compound  space group  functional  result
LiPd2Cu  R-3m, no. 166  PBEsol  unit cell volume (hexagonal axes) 160.0 Å³; number of formula units Z 3; volume per atom 13.33 Å³
Zr2W2C3  R-3m, no. 166  PET-OMat-S (machine-learned potential)  unit cell volume (hexagonal axes, Z = 3) 269.8 Å³
MgTlO6Br  P312, no. 149  r2SCAN-L  unit cell volume 105.9 Å³; number of atoms in the cell 9
Cu3AsSe3S  Cm, no. 8  HSE06  unit cell volume (Z = 2) 332.8 Å³